We ran PET-OMAD-S (machine-learned potential) on SrZn3Ga (I4mm) (remark: without LO-TO splitting) and found that its highest zone-center phonon frequency is 187 cm-1.

When AlFeO$_{3}$ (R$\bar{3}$c) is calculated with PET-OMat-S (machine-learned potential) (remark: without LO-TO splitting), the highest zone-center phonon frequency is 806 cm-1.

When lithium zinc phosphate (I$\bar{4}$) (+0.5% uniaxial strain along [100]) is calculated with PBEsol (remark: without LO-TO splitting), the highest zone-center phonon frequency is 1002 cm-1.

When KLi2PO3S (Cm) is calculated with r2SCAN (remark: without LO-TO splitting), the highest zone-center phonon frequency is 1077 cm-1.

We ran PBEsol on Co2NbSi2 (I4/mmm) (+0.8% biaxial strain in the (100) plane) (remark: without LO-TO splitting) and found that its highest zone-center phonon frequency is 550 cm-1.

We ran MACE-MPA-0 (machine-learned potential) on Au$_{5}$Ag (P4/mmm) (remark: without LO-TO splitting) and found that its highest zone-center phonon frequency is 136 cm-1.

When LiZrIrPb (F$\bar{4}$3m) is calculated with PBEsol (remark: without LO-TO splitting), the highest zone-center phonon frequency is 367 cm-1.

We ran PBEsol on CaAg$_{2}$S$_{2}$ (P$\bar{3}$m1) (remark: without LO-TO splitting) and found that its highest zone-center phonon frequency is 259 cm-1.

We ran r2SCAN+rVV10 on K$_{4}$HgAs$_{2}$ (R$\bar{3}$m) (remark: without LO-TO splitting) and found that its highest zone-center phonon frequency is 232 cm-1.

We ran PET-OMat-S (machine-learned potential) on BaPd$_{3}$O$_{4}$ (Cmmm) (remark: without LO-TO splitting) and found that its highest zone-center phonon frequency is 535 cm-1.

We ran SevenNet-l3i5 (machine-learned potential) on Zr$_{2}$MoRh (P4/mmm) (remark: without LO-TO splitting) and found that its highest zone-center phonon frequency is 205 cm-1.

When CePdBi (P6$_{3}$/mmc) is calculated with r2SCAN (remark: without LO-TO splitting), the highest zone-center phonon frequency is 162 cm-1.